Simulation summary

Compound; Space group; Functional; u_rms of Ba along c at 298 K [Å]; Root-mean-square displacement of barium perpendicular to the c axis at 298 K [Å]; u_rms of Cu along c at 298 K [Å]; Root-mean-square displacement of copper perpendicular to the c axis at 298 K [Å]; u_rms of Si along c at 298 K [Å]; Root-mean-square displacement of silicon perpendicular to the c axis at 298 K [Å]
Ba₂CuSi₂O₇; No. 113; r²SCAN; 0.092; 0.090; 0.111; 0.074; 0.074; 0.073